DFT results

formula & symmetry & case & theory & r2SCAN rms vibrational amplitude of Zn per Cartesian direction at 298 K [angstrom] \\
\hline
O9Ta2Zn4 & P-3c1 & element: Zn & r2SCAN, harmonic & 0.088 \\